## orthorhombic Br9Cs5Nb2S4 [Immm, orthorhombic], at 300 K
r²SCAN+rVV10 results
frequency below which phonons contribute 50% of κL: 22 cm^-1
frequency below which phonons contribute 90% of κL: 54 cm^-1